DFT results

Within SevenNet-l3i5+D3(BJ) (machine-learned potential), ScAsO4 (P2/c) is found to have a cell volume (12 atoms) of 125.4 Å³ and a volume per atom of 10.45 Å³.